Calculated properties

Task: estimate the DFT (PBEsol) result for Ca2MgS3 in No. 164.
Answer: elastic constant C13 41.25 GPa, elastic constant C33 118.7 GPa, elastic constant C44 47.85 GPa, Poisson's ratio (Hill average) 0.237, longitudinal speed of sound in a polycrystal 6.769 km/s and transverse speed of sound in a polycrystal 3.974 km/s

Q: What does DFT (PBEsol) give for CsRbCd2P2 in No. 99?
A: The elastic constant C13 is 13.23 GPa, the elastic constant C33 is 26.65 GPa, the elastic constant C44 is 11.05 GPa, the Poisson's ratio (Hill average) is 0.233, the longitudinal speed of sound in a polycrystal is 2.997 km/s and the transverse speed of sound in a polycrystal is 1.769 km/s.

Q: What does DFT (PBEsol) give for LaAgPdIn in No. 160?
A: The elastic constant C13 is 47.55 GPa, the elastic constant C33 is 72.64 GPa, the elastic constant C44 is 29.02 GPa, the Drude plasma energy (mean over directions) is 4.621 eV, the Drude plasma energy (in the basal plane) is 5.241 eV and the Drude plasma energy (along c) is 3.021 eV.

Q: What does r2SCAN meta-GGA give for FeNi5 in No. 123?
A: The elastic constant C13 is 163.6 GPa, the elastic constant C33 is 304.7 GPa, the elastic constant C44 is 134.4 GPa, the largest spin moment on one atom is 2.966 μB, the Poisson's ratio (Hill average) is 0.294 and the longitudinal speed of sound in a polycrystal is 6.192 km/s.

Q: What does r2SCAN meta-GGA give for NbAu2 in No. 191?
A: The elastic constant C13 is 98.13 GPa, the elastic constant C33 is 398.1 GPa, the elastic constant C44 is 43.12 GPa, the Poisson's ratio (Hill average) is 0.340, the longitudinal speed of sound in a polycrystal is 4.299 km/s and the transverse speed of sound in a polycrystal is 2.115 km/s.

Q: What does DFT (PBEsol) give for LaYGeSe in No. 160?
A: The elastic constant C13 is 50.97 GPa, the elastic constant C33 is 104.7 GPa, the elastic constant C44 is 57.58 GPa, the Drude plasma energy (mean over directions) is 1.973 eV, the Drude plasma energy (in the basal plane) is 2.127 eV and the Drude plasma energy (along c) is 1.622 eV.

Task: estimate the r2SCAN meta-GGA result for BeCdSn2As4 in No. 82.
Answer: elastic constant C13 45.84 GPa, elastic constant C33 95.78 GPa, elastic constant C44 44.14 GPa, Poisson's ratio (Hill average) 0.266, longitudinal speed of sound in a polycrystal 4.441 km/s and transverse speed of sound in a polycrystal 2.509 km/s

Task: estimate the DFT-LDA result for Nb2Ru in No. 139.
Answer: elastic constant C13 171.2 GPa, elastic constant C33 362.3 GPa, elastic constant C44 74.87 GPa, Poisson's ratio (Hill average) 0.380, longitudinal speed of sound in a polycrystal 5.705 km/s and transverse speed of sound in a polycrystal 2.514 km/s

Task: estimate the DFT (PBEsol) result for Ga2Al2BP5 in No. 160.
Answer: elastic constant C13 49.76 GPa, elastic constant C33 208.4 GPa, elastic constant C44 47.38 GPa, Poisson's ratio (Hill average) 0.261, Vickers hardness (empirical estimate) 8.011 GPa and longitudinal speed of sound in a polycrystal 7.139 km/s